crystal & symmetry & method & result \\
\hline
tetragonal Ca4CuZn & P4/mmm, #123 & PET-OMat-S (machine-learned potential) & unit cell volume (Z = 1) 176.6 Å³; volume per atom 29.44 Å³ \\
triclinic LiBaSbICl5 & P1, #1 & r²SCAN & unit cell volume (9 atoms) 278.2 Å³ \\
monoclinic InGeP & Cm, #8 & DFT-LDA & unit cell volume (Z = 2) 119.7 Å³; volume per atom 19.96 Å³ \\
orthorhombic Rb2S (rubidium sulfide) & Pnma, #62 & vdW-DF-cx & unit cell volume 409.8 Å³; number of atoms in the cell 12 \\
InGaP2 & P3m1 & revPBE+D3(BJ) & unit cell volume (4 atoms) 89.69 Å³; volume per atom 22.42 Å³ \\
Ba3TiZr2O9 & P-3m1 & r²SCAN & unit cell volume 211.6 Å³; number of formula units Z 1 \\
Cu3ZnTe4 & P-43m & r2SCAN+rVV10 & unit cell volume 186.9 Å³; number of atoms in the cell 8 \\
hexagonal BaAlSi & P6_3/mmc, #194 & r²SCAN & unit cell volume 334.3 Å³; number of formula units Z 4; volume per atom 27.86 Å³ \\
tetragonal Ba(OH)Cl·2H2O & P4/nmm, #129 & r2SCAN+rVV10 & unit cell volume 246.0 Å³; number of formula units Z 2; volume per atom 12.30 Å³ \\
Th3Au4 & R-3 & GGA-PBEsol & unit cell volume (hexagonal axes, 42 atoms) 1000 Å³; volume per atom 23.82 Å³ \\
SrNi2Si2 & I4/mmm & MACE-MPA-0 (machine-learned potential) & unit cell volume 169.4 Å³; number of formula units Z 2 \\
B2 ScCu & Pm-3m & r²SCAN & unit cell volume 34.05 Å³; number of formula units Z 1; volume per atom 17.02 Å³ \\
cubic Zr4Cu3Ni5Sn4 & P-43m, #215 & GGA-PBEsol & unit cell volume 247.0 Å³; number of formula units Z 1; volume per atom 15.44 Å³ \\
C15 CaPd2 & Fd-3m, #227 & GGA-PBEsol & unit cell volume (24 atoms) 440.7 Å³; volume per atom 18.36 Å³ \\
monoclinic Pb3CuGe5O14 & C2/c, #15 & r²SCAN & unit cell volume 1266 Å³; number of atoms in the cell 92 \\
orthorhombic CsRbSnBrCl5 & Imm2, #44 & SevenNet-0 (machine-learned potential) & unit cell volume (Z = 2) 617.1 Å³ \\